* Th2Co3Au in P-6m2: PET-OMat-S (machine-learned potential) volume of the conventional unit cell 118.4 Å³, number of atoms in the cell 6
* monoclinic Zn₄Pt₄MgLi₃ in Cm, no. 8: GGA-PBEsol unit cell volume (24 atoms) 329.7 Å³
* orthorhombic MnHg₄B₂O₆ in Pnnm, no. 58: PBE+U unit cell volume (Z = 2) 420.4 Å³
* trigonal Ga₄TeSe₂S in P3m1, no. 156: PET-MAD-S 1.6+D3(BJ) (machine-learned potential) cell volume 200.0 Å³, number of formula units Z 1
* monoclinic MgRb₂P₂Se₆ in P2₁/c, no. 14: r²SCAN+rVV10 unit cell volume 628.1 Å³, number of atoms in the cell 22
* Al2PBi in P3m1: SevenNet-0 (machine-learned potential) unit cell volume (12 atoms) 313.1 Å³
* hexagonal Al₂PtIrMg₄ in P6̄m2, no. 187: r²SCAN+SOC unit cell volume 140.2 Å³, number of atoms in the cell 8
* tetragonal Ni₈MoCr in P4/m, no. 83: HSE unit-cell volume 108.5 Å³, number of atoms in the cell 10